CrGe3 (Cmmm) was studied in r²SCAN, where its total magnetic moment per atom equals 0.04 μB/atom. Within r²SCAN, PtCoMnTi (F-43m) is found to have a total magnetic moment per atom of 1.49 μB/atom. Within r²SCAN, NpPO4F (P21/c) is found to have a total magnetic moment per atom of 0.00 μB/atom. WIr3O8 (Immm) was studied in HSE, where its total magnetic moment per atom equals 0.08 μB/atom. Within r²SCAN, a (100) slab of USbS (P4/nmm) (4.0 Å thick layer) is found to have a total magnetic moment per atom of 1.00 μB/atom. Within r²SCAN+U, Ba3AcMn2O8 (Amm2) is found to have a total magnetic moment per atom of 0.50 μB/atom. MoV2SrO8 (C2/m) (biaxially strained by -2.25% in the (010) plane) was studied in r²SCAN, where its total magnetic moment per atom equals 0.17 μB/atom. NiN2H6Cl2 (C2/m) was studied in r²SCAN+U+rVV10, where its total magnetic moment per atom equals 0.00 μB/atom. Within r²SCAN+rVV10, PuCl3 (R-3) is found to have a total magnetic moment per atom of 0.00 μB/atom. Au6Ti2Hf (C2/m) was studied in r²SCAN, where its total magnetic moment per atom equals 0.00 μB/atom. CuAcTeSe (P21/c) was studied in r²SCAN+rVV10, where its total magnetic moment per atom equals 0.00 μB/atom. Within r²SCAN, Co5Ge3 (C2/c) is found to have a total magnetic moment per atom of 0.00 μB/atom.